Computed values

* Ba2 O3 Sc1 (Immm): AM05 conventional cell volume (12 atoms) 217.5 Å³
* In3 Se4 (P-3m1): r²SCAN+rVV10 conventional cell volume (Z = 1) 202.3 Å³